Simulation summary

| Formula | Space group | Functional | Result |
|---|---|---|---|
| antifluorite Li₂S | - | DFT-r2SCAN | volume of the unit cell 183.7 Å³; number of formula units Z 4 |
| Sr₂SeTe | R3m | DFT-PBEsol | volume of the unit cell (hexagonal axes) 398.1 Å³; number of formula units Z 3 |